Within r²SCAN, CaCuMg6O8 (No. 123) is found to have an E_hull of 100 meV/atom, a cohesive energy Ec of 5.07 eV atom⁻¹, a N(EF) of 0.06 per eV per atom, a bare linear specific-heat coefficient γb of 2.4 mJ/(mol K²) and a mass per unit volume of 3.94 g cm⁻³.
MgVO(AsO4) (No. 19) was studied in r²SCAN, where its vibrational entropy S_vib at T = 50 K equals 10.4 J/(mol K), its vibrational entropy S_vib at T = 100 K equals 35.2 J/(mol K), its vibrational entropy S_vib at T = 200 K equals 92.0 J/(mol K), its vibrational entropy S_vib at T = 298 K equals 143.2 J/(mol K), its vibrational entropy S_vib at T = 600 K equals 258.4 J/(mol K) and its vibrational entropy S_vib at T = 1000 K equals 353.6 J/(mol K).